DFT results

KCrVCl6 in P-31c, #163 / r²SCAN+SOC / spin magnetization: 0.30 T
V6SnGe in Pm-3, #200 / r²SCAN+SOC / spin magnetization: 0.09 T
Mn3Ni4Ga in I4/mmm, #139 / r²SCAN+SOC / spin magnetization: 1.68 T
NiRh2Cu in Pmm2, #25 / r²SCAN+SOC / spin magnetization: 0.51 T
TiNbNi2Si4 in P4mm, #99 / r²SCAN+SOC / spin magnetization: 0.15 T
Ni3Cu in R-3m / r²SCAN+SOC / spin magnetization: 0.40 T
MnNi4Pt4 in I4/mmm / r²SCAN+SOC / spin magnetization: 0.82 T
FeCo2Ni5 in Pbam / r²SCAN+SOC / spin magnetization: 1.36 T
LiTiTe2 in P-3m1, #164 / r²SCAN+SOC / spin magnetization: 0.12 T
Ce2Co15Ga2 in R-3m, #166 / r²SCAN+SOC / spin magnetization: 1.05 T
Mn4CrS8 in R-3m, #166 / r²SCAN+SOC / spin magnetization: 0.88 T